Calculations on Ir4 P3 Sr1 (space group P4/mmm) with r2SCAN yield an interband ε2 (3 eV) of 13 and an interband ε2 (5 eV) of 8.0.